Simulation summary

Q: What does LDA give for BaH2 in Fm-3m?
A: The unit cell volume is 236.3 Å³ and the number of formula units Z is 4.

Task: estimate the PET-OMAD-S (machine-learned potential) result for ZrSnTe in P4/nmm, no. 129.
Answer: conventional cell volume 141.9 Å³ and number of atoms in the cell 6

Task: estimate the r²SCAN result for La$_2$SiCl$_2$ in P$\bar{3}$m1, no. 164.
Answer: unit-cell volume (5 atoms) 152.8 Å³

Task: estimate the GGA-PBEsol result for Na$_3$Tl$_3$Ga$_2$N$_6$ in P$\bar{6}$, no. 174.
Answer: unit cell volume 217.1 Å³ and number of atoms in the cell 14